Computed values

When In3GaN4 [Cm] is calculated with r2SCAN, harmonic, the maximum phonon frequency (r2SCAN) is 647 1/cm, the softest cell-doubling zone-boundary phonon in r2SCAN (imaginary frequencies given as negative) is 66 1/cm, the upper edge divided by lower edge of the lowest-frequency gap in the r2SCAN phonon spectrum (set to 1 without a gap) is 1.63, the one-dimensional root-mean-square displacement of indium at 0 K from r2SCAN is 0.034 angstrom, the centroid of the In-projected phonon DOS calculated with r2SCAN is 163 1/cm and the indium mean force constant ⟨F⟩ calculated with r2SCAN is 252 N/m.
We ran r2SCAN, harmonic on Ba₅In₂Sb₆ [Pbam] and found that its maximum phonon frequency (r2SCAN) is 170 1/cm, its softest cell-doubling zone-boundary phonon in r2SCAN (imaginary frequencies given as negative) is 20 1/cm, its upper edge divided by lower edge of the lowest-frequency gap in the r2SCAN phonon spectrum (set to 1 without a gap) is 1, its one-dimensional root-mean-square displacement of antimony at 0 K from r2SCAN is 0.042 angstrom, its centroid of the Sb-projected phonon DOS calculated with r2SCAN is 95 1/cm and its antimony mean force constant ⟨F⟩ calculated with r2SCAN is 73 N/m.